{"compound": "hexagonal lanthana", "system": "at 2 GPa", "method": "PET-OMAD-S (machine-learned potential)", "remark": "doubtful: it relaxed to a cell whose proportions differ from the given one's by over 8%", "lowest optical phonon at the zone centre (negative if imaginary) [cm⁻¹]": 99.55}
{"compound": "PdPS", "space_group": "Pbcn", "method": "r²SCAN+rVV10", "static dielectric constant": 13.4}